Simulation summary

[a fit to the RPA's screening (on r²SCAN's bands)] CaZrO₃ (#148): range-separation parameter = 1.42 Å⁻¹
[a fit to the RPA's screening (on r²SCAN's bands)] KYBeF₆ (#11): range-separation parameter = 1.47 Å⁻¹
[a fit to the RPA's screening (on r²SCAN's bands)] KCu₂VSe₄ (#40): range-separation parameter = 1.21 Å⁻¹